Calculated properties

DFT-r2SCAN gives SrBeGe₂O₆ (space group No. 15) an energy separation between the two highest valence bands of 0.00 eV.

HSE06 + SOC predicts that p-type transport in NaMgBO₃ (space group No. 15) has an absolute Seebeck coefficient S(T = 900 K) at doping level N = 1e+18 cm⁻³ of 774 μV K⁻¹, an absolute Seebeck coefficient S(T = 900 K) at doping level N = 1e+19 cm⁻³ of 576 μV K⁻¹, an absolute Seebeck coefficient S(T = 900 K) at doping level N = 1e+20 cm⁻³ of 378 μV K⁻¹ and an absolute Seebeck coefficient S(T = 900 K) at doping level N = 1e+21 cm⁻³ of 188 μV K⁻¹.

r2SCAN with HSE06 band edges gives lanthanum replacing calcium (LaCa) in Ba₂CaC₆O₆N₆ (space group No. 148) (remark: further charges may be stable) an ε(+1/-1) − Ev of 4.94 eV, an Ec − ε(+1/-1) of 1.09 eV, an ε(-1/-2) − Ev of 5.65 eV, an Ec − ε(-1/-2) of 0.38 eV, an ε(-2/-3) − Ev of 5.73 eV and an Ec − ε(-2/-3) of 0.30 eV.

DFT-r2SCAN gives Ba₄PtAu₂ (space group No. 12) a Ba 5p orbital occupancy per atom of 6.0, a Ba 5p-band center vs. EF (occupied states) of -14.24 eV, a Pt 5d orbital occupancy per atom of 9.5, a Pt 5d-band center vs. EF (occupied states) of -2.75 eV, an Au 5d orbital occupancy per atom of 9.9 and an Au 5d-band center vs. EF (occupied states) of -4.69 eV.

DFT-r2SCAN gives MnTi₃S₆ (space group No. 148) a Mn magnetic moment of 4.07 Bohr magnetons and a S magnetic moment of 0.03 Bohr magnetons.

TASK gives InAlO3 (space group R3m) (remark: doubtful) a reciprocal of the direction-averaged inverse hole effective mass of 1.450 m₀.

DFT-HSE06 predicts that a neutral selenium antisite on the tellurium site (SeTe) (site 4 of 6) in a sheet of Bi₅SbSe₃Te₆ (30-atom cell) has a height difference Δz between the highest and lowest atoms of 7.425 Å, an average outward movement of the atoms coordinating the defect site of -0.033 Å and a largest displacement of a host atom of 0.059 Å.

r2SCAN with HSE06 band edges gives a selenium vacancy defect (VSe) in Ag₂Al₂Se₃S (space group No. 5) (site 2a at 0 0.71 0, in the growth that favours it most) a formation energy with the Fermi level at midgap of 2.17 eV.

DFT-r2SCAN predicts that ScPdCuZn (space group No. 216) (remark: metallic, and in good metals electrons carry most of the heat) has a K/μ of 3.80, a longitudinal wave velocity of 4.65 km/s, a sound velocity vT (shear mode) of 2.05 km/s, a vm of 2.32 km/s, a Debye temperature of 279 K and a minimum lattice thermal conductivity of 0.79 W m-1 K-1.

DFT-r2SCAN gives Ca₂Cu₃O₅ (space group No. 65) (at 300 K) a median mean free path of heat-carrying phonons of 9.3 nm, a κ-weighted median phonon speed of 3.7 km/s and a median phonon lifetime (heat-carrying modes) of 2.8 ps.

DFT-r2SCAN gives Li6Pt2Cu (space group R-3m) a Pt 5d orbital occupancy per atom of 9.4, a Pt 5d-band center vs. EF (occupied states) of -2.99 eV, a Cu 3d orbital occupancy per atom of 9.8 and a Cu 3d-band center vs. EF (occupied states) of -2.79 eV.

r2SCAN with HSE06 band edges gives the NiAs₂–AlGaN₂(0001) interface (remark: this method failed its lab check) a Schottky barrier to the conduction band of 1.73 eV and a Schottky barrier to the valence band of 2.45 eV.

r2SCAN+rVV10 gives RbMnCrSe₃ (space group No. 11) a cell volume per atom of 25 Å^3/atom.

DFT-r2SCAN predicts that ScMo₂AlIn₃ (space group No. 65) (Cmmm order with 50% unlike pairs) has a cell volume per atom of 19 Å^3/atom.

DFT-r2SCAN predicts that Cu₃Ag (space group No. 11) has a volume-normalized absorption cross section of a small nanosphere in water (400–700 nm) of 30 μm²/μm³ and a volume-normalized absorption cross section of a small nanosphere in water (700–1350 nm) of 0.88 μm²/μm³.

DFT-r2SCAN gives La₅Cu₄GaAl₁₅ (space group No. 107) a cell volume per atom of 20 Å^3/atom.

r2SCAN+U predicts that the Ca₂Ni₃O₈ (100) surface (space group No. 12) (top layer Ca, then 4 O, from the bulk band edges) has a CBM depth below vacuum of 1.9 eV.

r2SCAN shifted to the HSE06 gap predicts that Pr₂TmCuS₅ (space group No. 36) (remark: 4f levels left out) has a calculated offset of the absorption onset above the band gap of 0.39 eV, an energy at which direct absorption first reaches 10 per micrometre of 1.52 eV, a direct absorption coefficient at 589 nm of 6.3 per μm and an ideal solar cell efficiency for a 0.5 μm thick absorber with direct absorption only of 23.5 %.

r2SCAN+rVV10 gives MgIn₂S₄ (space group No. 227) a maximum acousto-optic figure of merit M2 for longitudinal waves of 1.10 10⁻¹⁵ s³/kg, a largest Brillouin scattering figure of merit n⁷p²/ρv of 5.3 10⁻⁹ m² s/kg, a dn_avg/dP of -1.32 10⁻³ per GPa and a largest stress-optical coefficient of 9.74 per TPa.

DFT-r2SCAN predicts that Sc₈PdGa₂ (space group No. 12) has a formation energy of -0.4 eV per atom.

r2SCAN+rVV10 predicts that K₂YSbSe₄ (space group No. 10) has an E above hull of 11 meV atom⁻¹, a cohesive energy Ec of 3.90 eV per atom, a calculated density of 4.37 g/cm³ and a formation energy with SOC of -1.421 eV per atom.

r2SCAN with HSE06 band edges predicts that O vacancy in baddeleyite-type NbON (space group P21/c) (remark: further charges may be stable) has a zero-phonon line for hole capture in charge state +1 of 2.05 eV, a Franck–Condon shift for hole capture at charge +1 of 0.45 eV, a mean phonon energy Eph for capture of a hole by the +1 charge state of 55 meV, a lower bound on the Huang–Rhys factor S for hole capture in charge state +1 of 8.2 and a luminescence band maximum for radiative capture of a hole by the defect with charge +1 of 1.60 eV.

r2SCAN+rVV10 predicts that Ba₂BiSbTe₅ (space group No. 36) has a closest Sb–Te contact distance of 2.89 Å, a closest Bi–Te contact distance of 3.06 Å and a closest Ba–Te contact distance of 3.42 Å.

r2SCAN+U gives SrMn7O12 (space group Im-3) a one-dimensional rms displacement of Sr atoms at 0 K of 0.037 Å, a one-dimensional rms displacement of Mn atoms at 0 K of 0.039 Å and a one-dimensional rms displacement of O atoms at 0 K of 0.056 Å.

optB88-vdW gives antimony replacing molybdenum (SbMo) in WMoS₂Te₂ (space group No. 11) (1 in 4) a D(E) averaged from about 0.4 eV below to about 0.4 eV above EF of 0.385 states/eV per atom.

DFT-HSE06 gives the Ca₂Ni₃CuSi₂ (11-20) surface (space group No. 156) (9.9 Å film) a calculated electronic band gap of 0.0 eV.

DFT-r2SCAN gives CaNi₄Au₈ (space group No. 139) a modulus of rigidity (G) of 40.8 GPa, a tensile modulus of 110 GPa, a Poisson's ratio (μ) of 0.34, a calculated density of 14.5 g/cm³ and a universal anisotropy index A^U of 0.42.

r2SCAN+rVV10 with HSE06 band edges predicts that phosphorus replacing sulfur (PS) in BaS₃ (space group No. 113) (site 2c at 0 0.5 0.21) has a luminescence band width at 300 K for capture of an electron by the defect with charge 0 of 0.40 eV.

r2SCAN + SOC predicts that p-type transport in Zr(PO₄)F (space group No. 15) (remark: The holes are so heavy that they may hop rather than move in bands, which the calculation assumes) has a max. power factor/τ (T = 300 K) of 17 ×10¹⁰ W/(m K² s), a max. power factor/τ (T = 600 K) of 23 ×10¹⁰ W/(m K² s) and a max. power factor/τ (T = 900 K) of 27 ×10¹⁰ W/(m K² s).

DFT-r2SCAN gives NiPd₆Au₂ (space group No. 12) a magnetisation μ0M of 0.22 T and a spin polarisation at the Fermi level of -58 %.

DFT-r2SCAN gives amorphous SiO₂/largely crystalline HfO₂ with a layer of Lu-Tl oxide containing 50% Lu and 50% Tl (remark: a learned potential made the glass) a threshold voltage shift of -0.734 V, an added thickness of 2.545 Å and an E_form per cation w.r.t. crystalline oxide of -0.198 eV.

DFT-r2SCAN predicts that GdBiO₃ (space group No. 148) has a calculated density of 8.66 g/cm³, an energy relative to the most stable decomposition products of 81 meV atom⁻¹ and a cohesive energy Ec of 5.42 eV per atom.